Task: estimate the r2SCAN+U result for NH4NaNi3(P2O7)2·2H2O (space group C2/c).
Answer: quadrupole coupling size (N) 0.403 MHz and highest NQR line (N) 0.393 MHz

Q: What does r²SCAN give for Sc2H4S (space group R-3m)?
A: The quadrupole coupling size (S) is 4.29 MHz and the highest NQR line (S) is 2.15 MHz.